{"compound": "K2LiSi4As5Te2", "space_group": "No. 36", "method": "at 0 K, LDA", "largest clamped Pockels coefficient r [pm/V]": 7.40, "largest clamped n³r [pm/V]": 225.0, "largest clamped n³r over the permittivity along the field [pm/V]": 19.13}